Calculated properties

## orthorhombic BaCu$_2$P$_4$ in Fddd, #70
r²SCAN results
enthalpy of formation: -0.6 eV per atom

## tetragonal UAs$_2$ in P4/nmm, #129
B3LYP results
enthalpy of formation: -1.1 eV per atom
experiment: formation enthalpy -251 kJ/mol, or -0.8671 eV/atom (298 K)

## monoclinic Y$_4$Ta$_2$Ge$_3$C$_3$ in C2/c, #15
r²SCAN results
enthalpy of formation: -0.7 eV per atom

## orthorhombic ScWCr in Imma, #74
r²SCAN results
enthalpy of formation: 0.2 eV per atom

## TiRh4Zn2Ge in P4/mmm
r²SCAN results
enthalpy of formation: -0.7 eV per atom

## cubic NbNi$_4$Ru in F$\bar{4}$3m, #216
r²SCAN results
enthalpy of formation: -0.2 eV per atom

## tetragonal MgTaN$_2$ in P4/mmm, #123
RPA@r2SCAN results
enthalpy of formation: -1.2 eV per atom

## Ti3Sn in Pm-3n
PET-OMat-S (machine-learned potential) results
enthalpy of formation: -0.3 eV per atom